DFT results

compound; space group; theory; remark; result
orthorhombic barium difluoride; Pnma; DFT-PBE; -; unit cell volume (Z = 4) 222.8 Å³
Pb5S2I6; C2/m; OFR2; -; "unit cell volume 920.4 Å³; number of atoms in the cell 26"
Al2PAs; P-4m2; GFN1-xTB (tight binding); -; "unit cell volume 85.79 Å³; number of formula units Z 1"
WTi2B6; R3m; DFT-r2SCAN; -; "unit cell volume (hexagonal axes) 241.4 Å³; number of formula units Z 3"
AlIrTi; Pnma; DFT-PBE; -; "unit cell volume 179.6 Å³; number of formula units Z 4"
GdEuN2; P4/mmm; DFT-r2SCAN; -; "unit cell volume (4 atoms) 62.60 Å³; volume per atom 15.65 Å³"
Cr2AgScO8; I-4m2; PET-OMat-S (machine-learned potential); -; "unit cell volume (Z = 2) 306.7 Å³; volume per atom 12.78 Å³"
CaGeP2O8; C2/m; SCAN+rVV10; -; "unit cell volume (24 atoms) 272.0 Å³; volume per atom 11.33 Å³"
Pb2CaCl6; I4/mmm; r2SCAN+rVV10; -; unit cell volume (Z = 2) 485.3 Å³
FeOF; P21/c; r2SCAN+U; -; "unit cell volume 133.7 Å³; number of atoms in the cell 12"
PbLuAgF6; P-62c; PBE0; -; "unit cell volume (18 atoms) 243.2 Å³; volume per atom 13.51 Å³"
Hf5Sc2O13; P1; DFT-r2SCAN; -; unit cell volume (Z = 1) 225.6 Å³
LuScPt2; Fm-3m; DFT-PBE; -; "unit cell volume (Z = 4) 306.4 Å³; volume per atom 19.15 Å³"
nitrate of potash (KNO3); R32; MS-B86bl; -; "unit cell volume (hexagonal axes, 15 atoms) 293.8 Å³; volume per atom 19.59 Å³"
zinc-blende ZnS; F-43m; PET-OMat-S+D3(BJ) (machine-learned potential); -; unit cell volume (Z = 4) 155.7 Å³
bismuth sesquioxide (Bi2O3); P-3m1; BLYP; -; unit cell volume (Z = 1) 83.45 Å³
MgVI4; P2/m; r2SCAN+D3(BJ)-ATM; -; "unit cell volume 201.4 Å³; number of atoms in the cell 6; volume per atom 33.57 Å³"
HgAgSI; Pmma; optB88-vdW; doubtful: it relaxed to a cell whose proportions differ from the given one's by over 8%; unit cell volume (16 atoms) 452.2 Å³
Ni2SrAs2; I4/mmm; HSE12s; -; unit cell volume (Z = 2) 173.0 Å³
FeCd2GeO5; P4/nmm; PBE+U; -; "unit cell volume 243.7 Å³; number of atoms in the cell 18; volume per atom 13.54 Å³"
K3VTe4; I-43m; DFT-r2SCAN; -; "unit cell volume 609.4 Å³; number of formula units Z 2; volume per atom 38.09 Å³"
Bi2SrF8; R-3m; PBE0; -; "unit cell volume (hexagonal axes) 460.3 Å³; number of atoms in the cell 33; volume per atom 13.95 Å³"
PoCl; C2/m; HSE06+D3(BJ); -; "unit cell volume (Z = 8) 466.3 Å³; volume per atom 29.14 Å³"
YLu2TaO7; Cmcm; GAM; -; "unit cell volume 587.0 Å³; number of atoms in the cell 44; volume per atom 13.34 Å³"
Ge2Si3; Imma; DFT-r2SCAN; -; "unit cell volume 421.3 Å³; number of atoms in the cell 20; volume per atom 21.07 Å³"
NbRh; P4/mmm; optB88-vdW; -; unit cell volume (Z = 1) 31.64 Å³
Sn2Ir2Zn; C2/m; DFT-PBEsol; -; "unit cell volume (10 atoms) 179.1 Å³; volume per atom 17.91 Å³"
HfCu2Tl2S4; C2/m; PET-MAD-S 1.6 (machine-learned potential); -; unit cell volume (18 atoms) 381.0 Å³
Ti4SiGe3; Cm; PET-MAD-S 1.6 (machine-learned potential); -; "unit cell volume 251.6 Å³; number of atoms in the cell 16"
Ba2AuAs; Immm; DFT-r2SCAN; -; unit cell volume (8 atoms) 253.9 Å³
Al5Ni2Ti; I4/mmm; DFT-HSE06; -; unit cell volume (16 atoms) 218.8 Å³
gold (Au); Im-3m; DFT-PBE; -; "unit cell volume 35.89 Å³; number of atoms in the cell 2; volume per atom 17.95 Å³"